Calculated properties

monoclinic Fe₁₁CuO₁₇ (Cm) / r2SCAN meta-GGA (remark: another spin order may be lower) / net magnetisation per formula unit: 14.99 μB
Sc17IrMo3O36 (P1) / r2SCAN meta-GGA / magnetic moment: 2.00 μB/formula unit
rhombohedral Ni₄KO₈ (R-3m) / r2SCAN+U (remark: the magnetic order is undecided) / total magnetic moment: 1.00 μB per formula unit
tetragonal ZnCu₂Pd (P4/mmm) / r2SCAN meta-GGA / total spin moment per formula unit: 0.00 μB
monoclinic NiAsP (Cc) / DFT (PBE) / magnetic moment per formula unit: 0.00 μB
tetragonal Al₂HgTe₄ (P-42m) / r2SCAN+rVV10 / magnetic moment per formula unit: 0.00 μB
orthorhombic Ni₇GeAs₂ (Pnma) / r2SCAN meta-GGA / magnetic moment: 0.00 μB per formula unit
Li11Co2O8 (Pmm2) / r2SCAN+U / magnetic moment: 0.00 μB/formula unit
monoclinic WVCr₂O₈ (C2/m) / r2SCAN+U / net magnetic moment: 7.00 μB per formula unit
Y2NH3 (I-42d) / r2SCAN meta-GGA / net moment: 0.00 μB/formula unit
monoclinic V₂Ti₇Li₂O₁₉ (C2/m) / r2SCAN meta-GGA (remark: another spin order may be lower) / magnetic moment per formula unit: 2.01 μB
monoclinic RuLa₂KO₆ (C2/m) / LAK (remark: not the ground state) / magnetic moment per formula unit: 3.0 μB
ZnCrAlO4 (Imma) / r2SCAN meta-GGA / total magnetic moment per formula unit: 0.00 μB
rhombohedral SnAuSb (R3m) / r2SCAN meta-GGA / net moment: 0.00 μB/formula unit
hexagonal ScAuS₂ (P6₃/mmc) / r2SCAN+rVV10 / net moment per formula unit: 0.00 μB
trigonal Sn₂NiCo₃ (P-3) / r2SCAN meta-GGA (remark: the magnetic order is undecided) / total spin moment per formula unit: 5.50 μB